Computed values

B12Ho (space group Fm-3m) by r²SCAN => electron phonon coupling lambda 0.29, three lowest branches share of lambda 24 %, superconducting temperature without 4f moments 0.00 K, superconducting temperature anisotropic without 4f moments 0.00 K, Sommerfeld coefficient with phonon enhancement 2.9 mJ/(K² mol of formula units), states of both spins at Fermi level 0.07 per eV per atom